Ca4Bi2O(001) on top of Si(111) | r2SCAN+rVV10 | smallest cross-interface atomic separation: 2.83 Å
Al(110) on top of Cu2ZnSiTe4(110), lattice match 3 | r2SCAN+rVV10 | smallest cross-interface atomic separation: 2.43 Å | interface dipole potential: -0.387 eV
P-3m1 Co2AlSi2(01-11) on P-4m2 Ga2AsP(100) [zincblende (110)] | r2SCAN+rVV10 | smallest cross-interface atomic separation: 2.26 Å | interface dipole potential: -0.312 eV
MoN(10-10) on top of LaSeF(10-10) | r2SCAN+rVV10 | smallest cross-interface atomic separation: 2.22 Å | interface dipole potential: 0.61 eV
I41md NbAs(001) on P63/mmc BaNiO3(11-20) | r2SCAN+rVV10 | smallest cross-interface atomic separation: 1.81 Å
Y3Ge5(011) on top of CdSnP2(100) | r2SCAN+rVV10 | smallest cross-interface atomic separation: 2.33 Å | interface dipole potential: -1.38 eV
TaO2(100) on top of GaAs(110) | r2SCAN+rVV10 | smallest cross-interface atomic separation: 1.98 Å
Pnma PdSi(011) on I-4 Cu2ZnSnS4(100) | r2SCAN+rVV10 | smallest cross-interface atomic separation: 2.10 Å | interface dipole potential: 0.0262 eV
Fm-3m Pt(100) on Cmc21 Bi2GeO5(110) | r2SCAN+rVV10 | smallest cross-interface atomic separation: 2.10 Å | interface dipole potential: 1.54 eV
YSb(100) on top of KN3(001) | r2SCAN+rVV10 | smallest cross-interface atomic separation: 2.63 Å | interface dipole potential: 0.856 eV
P6/mmm LaZn5(11-21) on Pnma Mg2SiO4(010) | r2SCAN+rVV10 | smallest cross-interface atomic separation: 2.07 Å | interface dipole potential: 0.289 eV
TiN(100) on top of La2SiO5(010) | r2SCAN+rVV10 | smallest cross-interface atomic separation: 2.00 Å | interface dipole potential: 0.911 eV
Mo2C(010) on top of HfSe3(001) | r2SCAN+rVV10 | smallest cross-interface atomic separation: 2.52 Å
Ag2F(10-10) on top of Zr3GeO8(101) | r2SCAN+rVV10 | smallest cross-interface atomic separation: 2.05 Å | interface dipole potential: 0.46 eV
Ti5Si4(001) on top of BAs(100) | r2SCAN+rVV10 | smallest cross-interface atomic separation: 2.08 Å | interface dipole potential: -0.981 eV
ZrH2(112) on top of BaO2(001) | r2SCAN+rVV10 | smallest cross-interface atomic separation: 1.80 Å | interface dipole potential: -1.40 eV
Pm-3m SrMg(110) on P63/mmc MoS2(0001) | r2SCAN+rVV10 | smallest cross-interface atomic separation: 2.72 Å | interface dipole potential: -1.85 eV
Al(111) on top of hexagonal CdSe(11-20) | r2SCAN+rVV10 | smallest cross-interface atomic separation: 2.51 Å | interface dipole potential: -0.442 eV
TmMg(100) on top of SrMg2As2(0001) | r2SCAN+rVV10 | smallest cross-interface atomic separation: 2.98 Å | interface dipole potential: 0.47 eV
Er(0001) on top of Ca4P2O(001) | r2SCAN+rVV10 | smallest cross-interface atomic separation: 2.95 Å | interface dipole potential: 1.50 eV
MgSe(100) on top of Ge(100) | r2SCAN+rVV10 | smallest cross-interface atomic separation: 2.74 Å | interface dipole potential: -1.09 eV
Ta(110) on top of HfPdSn(110) | r2SCAN+rVV10 | smallest cross-interface atomic separation: 2.76 Å | interface dipole potential: 0.85 eV
P-3m1 Mg3Sb2(10-11) on Pn-3m SiC2N4(111) | r2SCAN+rVV10 | smallest cross-interface atomic separation: 2.08 Å
I-42d SiO2(100) on P-4m2 AlInP2(100) [zincblende (110)] | r2SCAN+rVV10 | smallest cross-interface atomic separation: 1.73 Å
Cu(100) on top of LaCuO2(01-12), lattice match 2 | r2SCAN+rVV10 | smallest cross-interface atomic separation: 2.06 Å | interface dipole potential: 1.78 eV
Al(111) on top of InGaZnO4(11-20) | r2SCAN+rVV10 | smallest cross-interface atomic separation: 1.80 Å | interface dipole potential: 0.182 eV
P42/mnm TaO2(100) on Pnma LaRhO3(110) | r2SCAN+rVV10 | smallest cross-interface atomic separation: 1.81 Å
Y5Ge3(0001) on top of Ba2Bi2O5(10-1) | r2SCAN+rVV10 | smallest cross-interface atomic separation: 2.04 Å | interface dipole potential: 0.60 eV
Mo(110) on top of tetragonal BaTiO3(100) | r2SCAN+rVV10 | smallest cross-interface atomic separation: 2.16 Å | interface dipole potential: 0.307 eV
CdF2(111) on top of Si(111), lattice match 3 | r2SCAN+rVV10 | smallest cross-interface atomic separation: 1.68 Å
Fm-3m Cu(110) on P42/nmc HfO2(100), fit 2 | r2SCAN+rVV10 | smallest cross-interface atomic separation: 1.98 Å | interface dipole potential: 1.54 eV
LaNi2(100) on top of Nb2Se9(001) | r2SCAN+rVV10 | smallest cross-interface atomic separation: 2.29 Å | interface dipole potential: -2.14 eV